Calculated properties

| formula | symmetry | system | theory | remark | result | experiment |
|---|---|---|---|---|---|---|
| tetragonal MnAl2O4 | #91 | - | r²SCAN+U | - | volumetric mass density 4.19 g/cc; energy relative to competing phases 74 meV per atom | MnAl2O4 (galaxite, Fd-3m): density = 4.03 g/cm³ (given as specific gravity) |
| Co4H | P-3m1 | - | r2SCAN | - | volumetric mass density 8.84 g/cc; cohesive energy per atom 4.20 eV per atom; electronic density of states at the Fermi level N(EF) 0.66 per eV per atom | - |
| Hf4Ta8Sb3As | Cm | - | r2SCAN | - | volumetric mass density 13.90 g/cc; energy relative to competing phases 23 meV per atom; cohesive energy per atom 6.58 eV per atom; electronic density of states at the Fermi level N(EF) 0.48 per eV per atom | - |
| rhombohedral Ra4ZrTi2SnO12 | #166 | - | HSE06 | - | volumetric mass density 8.38 g/cc; energy relative to competing phases 25 meV per atom | - |
| AcMnN2 | P1 | - | r2SCAN | - | volumetric mass density 8.06 g/cc; energy relative to competing phases -43 meV per atom; cohesive energy per atom 5.13 eV per atom | - |
| Ba3ScPt2Zn2O3 | P4/mmm | - | r2SCAN | - | volumetric mass density 7.72 g/cc; cohesive energy per atom 4.96 eV per atom; electronic density of states at the Fermi level N(EF) 0.13 per eV per atom | - |
| orthorhombic ScS2 | #62 | - | r2SCAN | - | volumetric mass density 2.76 g/cc; energy relative to competing phases 164 meV per atom; cohesive energy per atom 4.96 eV per atom | - |
| monoclinic SiB4O8 | #5 | - | r2SCAN | - | volumetric mass density 3.14 g/cc; cohesive energy per atom 6.61 eV per atom | - |
| orthorhombic FrAsS3 | #71 | - | r²SCAN+rVV10 | - | volumetric mass density 4.12 g/cc; energy relative to competing phases 27 meV per atom | - |
| hexagonal CuAl4 | #187 | - | r2SCAN | - | volumetric mass density 3.818 g/cc; average distance from each atom to its closest neighbor 2.688 angstrom; lattice parameter a 2.801 angstrom; c-axis length 21.95 angstrom; average distance from the Cu site to its 12 nearest neighbors 2.689 angstrom | - |
| orthorhombic Re4MnIr5 | #51 | - | r2SCAN | - | volumetric mass density 20.61 g/cc; energy relative to competing phases 13 meV per atom; cohesive energy per atom 7.24 eV per atom; electronic density of states at the Fermi level N(EF) 0.45 per eV per atom | - |
| trigonal GeSbTe | #164 | - | r²SCAN+rVV10 | - | volumetric mass density 5.97 g/cc; energy relative to competing phases 55 meV per atom; cohesive energy per atom 3.14 eV per atom; electronic density of states at the Fermi level N(EF) 0.10 per eV per atom | - |
| tetragonal Co7Ni8Ga | #139 | - | r2SCAN | - | volumetric mass density 9.17 g/cc; energy relative to competing phases 41 meV per atom; cohesive energy per atom 4.62 eV per atom; electronic density of states at the Fermi level N(EF) 0.66 per eV per atom | - |
| amorphous SiO2-B2O3-Al2O3 (molar ratio 67.5:20.5:11.9) | - | - | r²SCAN+rVV10 | a learned potential made the glass | gravimetric density 2.158 g/cc; elastic modulus (E) 52.179 GPa; average coordination number of the cations 3.709; average bond distance 1.583 angstrom; energy of formation from the elements -2.852 eV per atom | - |
| tetragonal Na2CdOF2 | #139 | - | r²SCAN+rVV10 | - | volumetric mass density 4.76 g/cc; energy relative to competing phases 40 meV per atom; cohesive energy per atom 3.76 eV per atom | - |
| Y2Se3 | Fddd | - | r2SCAN | - | volumetric mass density 4.73 g/cc; energy relative to competing phases -94 meV per atom; cohesive energy per atom 5.36 eV per atom | density = 5.13 g/cm³ |
| trigonal NaLiB2C2 | #164 | periodic 1/1 multilayer | r2SCAN | - | volumetric mass density 2.463 g/cc; average distance from each atom to its closest neighbor 1.899 angstrom; lattice parameter a 2.774 angstrom; c-axis length 7.645 angstrom; mean bond length at the Li site for 12-fold coordination 2.364 angstrom; mean bond length at the Na site for 12-fold coordination 2.629 angstrom | - |
| amorphous SnO2-ZrO2-ZnO (molar ratio 64:30:6) | - | - | r²SCAN+rVV10 | a learned potential made the glass | specific mass 6.11 g/cc | - |
| SrCaGaSbO6 | I-4 | - | r2SCAN | - | volumetric mass density 5.821 g/cc; average distance from each atom to its closest neighbor 2.080 angstrom; lattice parameter a 5.459 angstrom; c-axis length 7.949 angstrom; mean bond length at the Sr site for 12-fold coordination 2.771 angstrom; mean bond length at the Ca site for 12-fold coordination 2.763 angstrom | - |
| TlNb6Se8 | P-3 | - | r2SCAN | - | volumetric mass density 7.41 g/cc; energy relative to competing phases 1 meV per atom; cohesive energy per atom 5.04 eV per atom; electronic density of states at the Fermi level N(EF) 0.23 per eV per atom | - |
| orthorhombic ordered MgS0.25Te0.75 | #38 | - | HSE06 | - | volumetric mass density 3.468 g/cc; average distance from each atom to its closest neighbor 2.632 angstrom; lattice parameter a 4.423 angstrom; b lattice parameter 8.873 angstrom; c-axis length 12.49 angstrom; average distance from the Mg site to its 4 nearest neighbors 2.716 angstrom | - |
| rhombohedral Sr3As4O12Cl2 | #148 | - | r²SCAN+rVV10 | - | volumetric mass density 4.45 g/cc; cohesive energy per atom 4.73 eV per atom | - |
| tetragonal La4Mo2O11 | #86 | - | r2SCAN | - | volumetric mass density 6.39 g/cc; energy relative to competing phases -11 meV per atom; cohesive energy per atom 6.62 eV per atom | - |
| hexagonal Ti7Nb3Ga3Sb3 | #189 | - | r2SCAN | - | volumetric mass density 7.00 g/cc | - |
| amorphous La2O3-TiO2 (molar ratio 41.8:58.2) | - | - | r²SCAN+rVV10 | a learned potential made the glass | specific mass 5.52 g/cc | - |
| In4SnSe8 | R3m | - | r²SCAN+rVV10 | - | volumetric mass density 5.75 g/cc; energy relative to competing phases 12 meV per atom; cohesive energy per atom 3.35 eV per atom | - |
| cubic TiCuRhGa | #216 | - | r2SCAN | - | volumetric mass density 8.549 g/cc; average distance from each atom to its closest neighbor 2.617 angstrom; lattice parameter a 6.043 angstrom; average distance from the Cu site to its 12 nearest neighbors 2.752 angstrom | - |
| monoclinic CoPd5Pb2Bi2Se4 | #5 | - | r2SCAN | - | volumetric mass density 9.37 g/cc; energy relative to competing phases 44 meV per atom; electronic density of states at the Fermi level N(EF) 0.28 per eV per atom | - |
| Sc3Fe4Ge4 | Immm | - | r2SCAN | - | volumetric mass density 6.16 g/cc; energy relative to competing phases 27 meV per atom; cohesive energy per atom 4.70 eV per atom; electronic density of states at the Fermi level N(EF) 0.67 per eV per atom | - |
| tetragonal V2Si | #139 | - | r2SCAN | - | volumetric mass density 5.59 g/cc; cohesive energy per atom 5.13 eV per atom; electronic density of states at the Fermi level N(EF) 0.505 per eV per atom | V2Si (phase not stated): density = 5.48 g/cm³ (288 to 298 K) |
| triclinic Zn3Be3Se4S2 | #1 | - | r2SCAN | - | volumetric mass density 4.45 g/cc; energy relative to competing phases 47 meV per atom; cohesive energy per atom 3.59 eV per atom | - |
| amorphous Si81Al12B7 oxide | - | - | r²SCAN+rVV10 | a learned potential made the glass | gravimetric density 2.195 g/cc; elastic modulus (E) 61.727 GPa; average coordination number of the cations 3.932; average bond distance 1.617 angstrom; energy of formation from the elements -2.952 eV per atom | - |